DFT results

HfTaNbWSi$_2$ (Cm) was studied in DFT-HSE06, where its unit cell volume equals 193.8 Å³ and its number of formula units Z equals 2.

SrRh$_2$SiGe (I4mm) was studied in DFT-r2SCAN, where its unit cell volume equals 185.1 Å³ and its number of atoms in the cell equals 10.

hexagonal Mg$_3$BN$_3$ was studied in rVV10, where its volume of the unit cell (Z = 2) equals 177.2 Å³ and its volume per atom equals 12.66 Å³.

Within DFT-r2SCAN, Cu$_2$NiBS$_4$ (I$\bar{4}$) is found to have a cell volume V (Z = 2) of 248.6 Å³.

YGaScInN4 (Pmm2) was studied in SevenNet-0 (machine-learned potential), where its conventional cell volume (8 atoms) equals 98.95 Å³.

Within r²SCAN+D3(BJ), ThSe$_2$Cl$_2$ (C2/m) is found to have a conventional cell volume of 592.0 Å³ and a number of formula units Z of 4.

Within DFT-PBEsol, Cr$_2$CuRuNi$_2$Ga$_2$ (C222) (remark: not the ground state) is found to have a volume of the unit cell (Z = 2) of 194.9 Å³ and a volume per atom of 12.18 Å³.

Within OFR2, BiTe (P6$_3$/mmc) is found to have a unit cell volume (Z = 2) of 159.9 Å³ and a volume per atom of 39.98 Å³.

Within MACE-MPA-0 (machine-learned potential), TiO$_2$ (Pnma) (remark: doubtful) is found to have a unit cell volume (12 atoms) of 207.3 Å³.

Within DFT-HSE06, BaGeWN$_4$ (I$\bar{4}$) is found to have a cell volume of 261.9 Å³, a number of atoms in the cell of 14 and a volume per atom of 18.71 Å³.

Within SCAN+rVV10, Sb$_4$AlP$_4$As (I$\bar{4}$m2) is found to have a unit cell volume (20 atoms) of 529.6 Å³.

Li2Ge2S5 (Cmc21) was studied in DFT-r2SCAN, where its cell volume V equals 785.2 Å³ and its number of atoms in the cell equals 36.